According to r2SCAN, monoclinic Ge3Pt4Si (Pm) (+1% biaxial strain in the (100) plane) has a distance from platinum to the furthest atom in its first coordination sphere of 3.103 Å and a (100) out-of-plane strain of -1.041 %.
According to r2SCAN, orthorhombic MnNi4Pt (Cmmm) has a distance from platinum to the furthest atom in its first coordination sphere of 2.612 Å.